Simulation summary

Pd12 Sb1 Sc3 (P4/mmm) was studied in r2SCAN, where its unscreened free-carrier plasma energy ħω_p equals 3.18 eV, its minimum Drude plasma frequency over polarization directions equals 2.68 eV, its lowest plasmon energy equals 9.34 eV, its solar-weighted absorptance of an optically thick sample equals 43 %, its visible light transmittance of a 10 nm film equals 14 % and its bandwidth of hyperbolic dispersion equals 0.00 eV.

Cl2 Cu1 F4 Rb2 (I4/mmm) was studied in HSE06, where its calculated direct band gap equals 2.65 eV.

Nd2 O12 S3 (C2/c) was studied in r2SCAN, where its high-frequency edge of the phonon DOS equals 1325 1/cm, its highest LO phonon frequency at Γ equals 1325 1/cm, its phonon band center equals 495 1/cm, its Debye temperature from the mean phonon frequency equals 950 K, its largest phonon band gap equals 330 1/cm and its ZPVE equals 92.1 meV/atom.

Within N12, LaPtGe3 (I4mm) is found to have an average volume per atom of 19.5 A^3/atom.

Within SG4, V2MoIr (Fm-3m) (remark: doubtful) is found to have an average electron speed at the Fermi level of 3.022 10⁵ m/s.

Within r²SCAN+rVV10 shifted to the HSE06 gap, Fr2In2As2O (C2/m) is found to have a calculated offset of the absorption onset above the band gap of 0.05 eV, an energy at which direct absorption first reaches 10 per micrometre of 2.63 eV, a 589 nm absorption coefficient due to k-conserving transitions of 4.8 per μm and an ideal solar cell efficiency for a 0.5 μm thick absorber with direct absorption only of 29.7 %.

Within HSE06, SrCuAgGeS3Se (P1) (at 8 GPa) (remark: doubtful: this method may have relaxed the cell to another structure than the given one) is found to have an average volume per atom of 19.6 A^3/atom.

Cl6 Cu1 Rb2 Rh1 (Fm-3m) was studied in r2SCAN, where its shear modulus G equals 15.9 GPa, its modulus of elasticity in tension equals 42.7 GPa, its Poisson ratio equals 0.34, its density ρ equals 3.93 g/cc, its hydrostatic bulk modulus equals 44.2 GPa and its elastic anisotropy index Aᵁ equals 0.99.

Within r2SCAN, the 99Ru Mössbauer spectrum of Cu1 Pt1 Ru1 Ti1 (Pmmm) is found to have a δ(Ru) relative to metallic Ru of -0.22 mm/s, a Mössbauer quadrupole coupling of ruthenium of -0.60 mm/s, an electric field gradient V_zz at Ru of -7.77 ×10²¹ V/m² and an EFG asymmetry parameter η at the Ru site of 0.52.

6H-perovskite Ba3CaSb2O9 was studied in r2SCAN, where its splitting of the top two valence bands equals 0.00 eV.

ordered In0.5Al0.5Sb (P-4m2) was studied in r²SCAN+rVV10, where its density ρ equals 5.04 g/cc, its energy relative to the most stable decomposition products equals 8 meV/atom and its cohesive energy E_c equals 3.21 eV/atom.

Within r2SCAN, La2 Mg3 Y1 (P4/mmm) is found to have a resistivity–mean free path product along the worst axis of 21.0 ×10⁻¹⁶ Ω m².